Ca4Au3In (space group Pmmm) by r2SCAN meta-GGA => elastic constant (C44) 15.2 GPa, elastic constant (C55) 26.9 GPa, elastic constant (C66) 26.1 GPa